First-principles data

FeTi₂Si₂ (C2/m, no. 12) | DFT (r2SCAN) | stiffness matrix element C46: -11.4 GPa
MgIrSn (Pnma) | DFT (r2SCAN) | stiffness matrix element C11: 179 GPa | stiffness matrix element C12: 75.7 GPa | stiffness matrix element C13: 102 GPa | stiffness matrix element C22: 174 GPa | stiffness matrix element C23: 38.3 GPa | stiffness matrix element C33: 117 GPa
V₄MgS₈ (P1̄, no. 2) | DFT (r2SCAN) | stiffness matrix element C44: 27.2 GPa | stiffness matrix element C55: 23.0 GPa | stiffness matrix element C66: 60.6 GPa | stiffness matrix element C14: 2.4 GPa | stiffness matrix element C15: 0.6 GPa | stiffness matrix element C16: 0.1 GPa
PdAu6 (R-3m) | DFT (r2SCAN) (remark: elastically unstable) | stiffness matrix element C11: 221 GPa | stiffness matrix element C12: 135 GPa | stiffness matrix element C13: 110 GPa | stiffness matrix element C33: 238 GPa | stiffness matrix element C44: 18.5 GPa | stiffness matrix element C14: 35.0 GPa
Co₅NiMgO₁₂ (P1, no. 1) | r2SCAN+U+rVV10 | stiffness matrix element C24: -0.3 GPa | stiffness matrix element C25: 4.4 GPa | stiffness matrix element C26: 1.5 GPa | stiffness matrix element C34: -0.1 GPa | stiffness matrix element C35: -0.1 GPa | stiffness matrix element C36: 0.3 GPa
In₅Mg₂Ca (I4/mmm, no. 139) | DFT (r2SCAN) | stiffness matrix element C11: 72.0 GPa | stiffness matrix element C12: 27.9 GPa | stiffness matrix element C13: 33.5 GPa | stiffness matrix element C33: 64.1 GPa | stiffness matrix element C44: 23.1 GPa | stiffness matrix element C66: 24.8 GPa
CuYSe₂ (C2/m, no. 12) | DFT (r2SCAN) | stiffness matrix element C44: 24.7 GPa | stiffness matrix element C55: 24.6 GPa | stiffness matrix element C66: 33.7 GPa | stiffness matrix element C15: 8.6 GPa | stiffness matrix element C25: -1.6 GPa | stiffness matrix element C35: -2.6 GPa
PdNdKO₃ (C2/m, no. 12) | DFT (r2SCAN) | stiffness matrix element C11: 219 GPa | stiffness matrix element C12: 66.0 GPa | stiffness matrix element C13: 39.0 GPa | stiffness matrix element C22: 267 GPa | stiffness matrix element C23: 35.1 GPa | stiffness matrix element C33: 85.4 GPa
PtBaP (P2₁/c, no. 14) | r2SCAN+rVV10 | stiffness matrix element C46: -23.6 GPa
CuSi₂P₃ (Cc, no. 9) | DFT (r2SCAN) | stiffness matrix element C44: 56.8 GPa | stiffness matrix element C55: 57.0 GPa | stiffness matrix element C66: 73.6 GPa | stiffness matrix element C15: 16.1 GPa | stiffness matrix element C25: -17.7 GPa | stiffness matrix element C35: -0.8 GPa
GaNi₂La (Pmmn, no. 59) | DFT (r2SCAN) | stiffness matrix element C11: 175 GPa | stiffness matrix element C12: 47.2 GPa | stiffness matrix element C13: 63.8 GPa | stiffness matrix element C22: 126 GPa | stiffness matrix element C23: 70.3 GPa | stiffness matrix element C33: 125 GPa
C₁₆H₁₀CdN₆S₂ (P1̄, no. 2) | r2SCAN+rVV10 | stiffness matrix element C45: -4.2 GPa | stiffness matrix element C46: 5.3 GPa | stiffness matrix element C56: -3.8 GPa
RuO₅P (C2/c, no. 15) | DFT (r2SCAN) | stiffness matrix element C44: 49.6 GPa | stiffness matrix element C55: 145 GPa | stiffness matrix element C66: 58.5 GPa | stiffness matrix element C15: 62.7 GPa | stiffness matrix element C25: -4.4 GPa | stiffness matrix element C35: -57.4 GPa
C6H12N4OS (P-1) | r2SCAN+rVV10 | stiffness matrix element C24: 0.6 GPa | stiffness matrix element C25: 0.0 GPa | stiffness matrix element C26: -2.3 GPa | stiffness matrix element C34: -2.2 GPa | stiffness matrix element C35: -11.5 GPa | stiffness matrix element C36: -3.1 GPa
AlZnBS₄ (I4̄, no. 82) | DFT (r2SCAN) | stiffness matrix element C16: -0.8 GPa
Nd2CoPtO6 (P21/c) | r2SCAN+U | stiffness matrix element C11: 232 GPa | stiffness matrix element C12: 157 GPa | stiffness matrix element C13: 135 GPa | stiffness matrix element C22: 236 GPa | stiffness matrix element C23: 154 GPa | stiffness matrix element C33: 260 GPa